InOF-1 (C$_{16}$H$_8$In$_2$O$_{10}$), (100)-oriented surface, terminated by H (out of In$_2$H), with a half layer of H$_2$O$_4$, 2 O, 2 In (out of In$_2$H) and 2 C beneath | r2SCAN+rVV10 | theoretical gap at face 3.07 eV
CaAlTaO5 (C2/c), (11-2) surface, ending in O over O and CaAlO | r2SCAN | theoretical gap at face 4.15 eV
orthorhombic CrOF (001) surface (#59), F-terminated, with Cr beneath | r2SCAN+U+rVV10 | theoretical gap at face 2.44 eV
BiMg2VO6 (Cmcm), (010) surface, ending in 2 O over V | r2SCAN | theoretical gap at face 2.70 eV
FeAs2 (Pnnm), (010) surface, ending in As over Fe | r2SCAN | theoretical gap at face 0.12 eV
Cu2ZnSiSe2S2 (C2), (100) surface, ending in half a plane of Cu over SeS | r2SCAN | theoretical gap at face 1.24 eV
orthorhombic La$_3$SiN$_4$F (011) surface (#62), F-terminated, with La beneath | r2SCAN | theoretical gap at face 1.98 eV
Rb2Nb6VCl18 (R-3), (01-12) surface, ending in Rb over Cl | r2SCAN+U | theoretical gap at face 0.97 eV